First-principles data

Formula; Space group; Case; Method; Result
MgGeAs2; I-42d; electrons; PBEsol on HSE06 bands; "drift mobility μ_d at T = 300 K 3700 cm²/Vs; weighted mobility μ_w at 300 K 130 cm²/Vs; diffusion coefficient D at 300 K 96 cm²/s; transport relaxation time τ at 300 K 250 fs; acoustic-phonon resistivity share ρ_ac/ρ to the nearest 5% 5; transport effective mass at 300 K 0.12 m₀"
NaCl-type OSr; -; electrons as charge carriers; PBEsol on HSE06 bands; "drift mobility μ_d at T = 300 K 61 cm²/Vs; weighted mobility μ_w at 300 K 78 cm²/Vs; diffusion coefficient D at 300 K 1.6 cm²/s; transport relaxation time τ at 300 K 18 fs; acoustic-phonon resistivity share ρ_ac/ρ to the nearest 5% 5; transport effective mass at 300 K 0.52 m₀"
wurtzite MgTe; P63mc; electrons; PBEsol on HSE06 bands + SOC; "a-axis drift mobility (300 K) 400 cm²/Vs; 300 K charge-carrier drift mobility parallel to the c-axis 420 cm²/Vs"